{"compound": "EuPt4Hg", "space_group": "F-43m", "method": "r2SCAN", "density of states at the Fermi level with spin-orbit coupling [per eV per atom]": 1.05}
{"compound": "Bi2OS2", "space_group": "P4/nmm", "method": "r2SCAN+rVV10", "net spin moment [μB/atom]": 0.00}
{"compound": "SrPtBr6", "space_group": "C2/c", "method": "r2SCAN+rVV10 shifted to the HSE06 gap", "n(589 nm) at 3° from c": 2.44, "refractive index at 589 nm for light polarized almost perpendicular to the bc plane": 2.57, "b-axis refractive index at 589 nm": 2.68}
{"compound": "C16H36I8N4O4Pb3", "space_group": "P-1", "method": "r2SCAN+rVV10", "hole effective mass mh* at 4° from [010] [mₑ]": 1.3, "hole effective mass at 20° from [101] [mₑ]": 4.1, "hole effective mass at 21° from [11−1] [mₑ]": 9.1}
{"compound": "Zn2GeO4", "space_group": "R-3", "method": "r2SCAN", "formation enthalpy [eV per atom]": -1.72}
{"compound": "K4H3Cl", "space_group": "Cmmm", "method": "r2SCAN+rVV10", "convex hull distance ΔE_hull [meV atom⁻¹]": 18, "cohesive energy Ec [eV per atom]": 2.29, "density [g cm⁻³]": 1.63}
{"compound": "Zr6Zn23B", "space_group": "Fm-3m", "method": "r2SCAN", "ε″ (interband, 3 eV)": 19, "ε″ (interband, 5 eV)": 8.5}
{"compound": "ScHf5", "space_group": "P-62m", "method": "r2SCAN", "plasma frequency ωp [eV]": 3.39, "Fermi velocity vF (rms) [×10⁵ m/s]": 4.06, "product of resistivity and mean free path [×10⁻¹⁶ Ω m²]": 18.5, "lowest plasma frequency ωp [eV]": 3.08, "maximum plasma frequency [eV]": 3.53, "best-axis ρλ [×10⁻¹⁶ Ω m²]": 18.1}
{"compound": "HfZr2", "space_group": "P-62m", "method": "r2SCAN", "electron count per formula unit in the interstitial region": 0.05}
{"compound": "LiPdBe4", "space_group": "F-43m", "method": "r2SCAN", "formation enthalpy [eV per atom]": -0.28}
{"compound": "AgAuZn3", "space_group": "Pnma", "method": "r2SCAN", "volume per atom [Å3/atom]": 15.7}
{"compound": "HfTeSe2S2", "space_group": "P-1", "method": "rVV10", "harmonic average of the effective mass of holes over crystal directions [mₑ]": 0.183, "shear modulus (VRH average) [GPa]": 21.44, "VRH-averaged elastic modulus E [GPa]": 53.26, "maximum zone-centre vibrational frequency of the computational cell [cm⁻¹]": 283.4, "energy relative to the composition-weighted average of HfTeSe4 and HfTeS4 in their C2/m forms [meV atom⁻¹]": 3.901, "ν_VRH": 0.242}